Computed values

Hf-Ga compound HfGa2 in I4_1/amd, electrons in the conduction band / HSE06+SOC / Seebeck coefficient (1e+18 cm⁻³ doping, 900 K): 12 uV/K / Seebeck coefficient (1e+19 cm⁻³ doping, 900 K): 12 uV/K / Seebeck coefficient (1e+20 cm⁻³ doping, 900 K): 12 uV/K / Seebeck coefficient (1e+21 cm⁻³ doping, 900 K): 15 uV/K
NaMg4(AsO4)3 in I-42d / r²SCAN / closest As–O contact distance: 1.69 angstrom / closest Mg–O contact distance: 2.02 angstrom / closest Na–O contact distance: 2.32 angstrom
AlSiP in P3m1, p-type carriers / HSE06+SOC / Seebeck coefficient (1e+18 cm⁻³ doping, 300 K): 514 uV/K / Seebeck coefficient (1e+19 cm⁻³ doping, 300 K): 321 uV/K / Seebeck coefficient (1e+20 cm⁻³ doping, 300 K): 149 uV/K / Seebeck coefficient (1e+21 cm⁻³ doping, 300 K): 45 uV/K
Li3Tl3MnCl8 (lithium thallium manganese chloride) in R-3m / r2SCAN+U+rVV10 / calculated minimum direct band gap: 2.36 eV / calculated energy gap including spin-orbit interaction: 2.22 eV
Cs2P2S6 in Immm / r2SCAN+rVV10 / convex hull distance ΔE_hull: 0.0 meV/atom / cohesive energy: 3.56 eV/atom / density: 2.94 g/cc
C14H18Cu2N2O14 in P-1 / r2SCAN+rVV10 / number of 2p electrons per nitrogen atom in filled states: 3.2 / occupied N 2p band center relative to the valence band maximum: -5.63 eV / number of 1s electrons per hydrogen atom in filled states: 0.5 / occupied H 1s band center relative to the valence band maximum: -7.22 eV / number of 3d electrons per copper atom in filled states: 9.2 / occupied Cu 3d band center relative to the valence band maximum: -2.08 eV
BaCaBe4N4 (barium calcium beryllium nitride) in P4/nbm / r²SCAN / average volume per atom: 11.9 Å³/atom
Ti-Nb-Zn-Ga compound Ti9Nb9Zn17Ga37 in Immm, (110) slab / r²SCAN / surface energy: 1.24 J/m^2